Ti4MnInGaAl (Pmmm, No. 47) by r2SCAN → volume of the conventional unit cell 134.4 Å³, number of formula units Z 1
HfNb2Sn (P21/m) by r2SCAN → volume of the unit cell (Z = 2) 161.8 Å³
ScAlBr4Cl2 (P-1, No. 2) by PET-OMat-S (machine-learned potential) → unit-cell volume 213.6 Å³, number of atoms in the cell 8, volume per atom 26.70 Å³
BeSi2N2Br4 (P21, No. 4) by r2SCAN → cell volume 388.6 Å³, number of formula units Z 2
NiGaSn (F-43m, No. 216) by r2SCAN → unit cell volume (Z = 4) 206.4 Å³
SiPb (P63/mmc, No. 194) by PET-OMAD-S (machine-learned potential) → unit cell volume 98.85 Å³, number of atoms in the cell 4
ordered Hf0.5Zr0.5SSe (Pm, No. 6) by rVV10 → unit cell volume (6 atoms) 146.4 Å³, volume per atom 24.40 Å³
Rb2Hg4ScAlTe8 (P222, No. 16) by MACE-MPA-0 (machine-learned potential) → volume of the unit cell (16 atoms) 663.0 Å³, volume per atom 41.44 Å³
InIrO4 (P21/c) by r2SCAN → volume of the conventional unit cell (Z = 2) 141.0 Å³
Li2SiS3 (Cc, No. 9) by HSE06 → cell volume 465.8 Å³, number of formula units Z 4
Y2Ir2O7 (Fd-3m) by r2SCAN+rVV10 → volume of the unit cell 1042 Å³, number of atoms in the cell 88, volume per atom 11.84 Å³
ordered Mg0.25Zn0.25Hg0.5Se0.25Te0.75 (Aem2, No. 39) by r2SCAN → volume of the conventional unit cell (32 atoms) 1003 Å³
Mg2Cd3SeSTe3 (C2221, No. 20) by HSE06 → cell volume 1249 Å³, number of formula units Z 4
Ca5CrSe6 (C2/m, No. 12) by MACE-MPA-0 (machine-learned potential) → cell volume V (24 atoms) 611.3 Å³
NbWGe2Si2 (C2/m, No. 12) by r2SCAN → unit cell volume 177.4 Å³, number of formula units Z 2
HfSiC2 (P3m1) by PBEsol → conventional cell volume (Z = 1) 51.83 Å³, volume per atom 12.96 Å³